Simulation summary

| crystal | symmetry | theory | μ_orb of Fe (spins ∥ a) [Bohr magnetons] |
|---|---|---|---|
| FeZn7 | Fm-3m, #225 | r²SCAN + spin-orbit coupling | 0.057 |